First-principles data

BaSr3Ge2 (Pmc21) by r2SCAN meta-GGA → rms displacement at 298 K (Ge, a) 0.122 Å, rms displacement at 298 K (Ge, b) 0.118 Å, rms displacement at 298 K (Ge, c) 0.126 Å
ScSb3Te6 (#166) by r2SCAN+rVV10 → rms displacement at 298 K (Sc, c) 0.117 Å, rms displacement at 298 K (Sc, perpendicular to c) 0.106 Å, rms displacement at 298 K (Sb, c) 0.140 Å, rms displacement at 298 K (Sb, perpendicular to c) 0.115 Å, rms displacement at 298 K (Te, c) 0.113 Å, rms displacement at 298 K (Te, perpendicular to c) 0.109 Å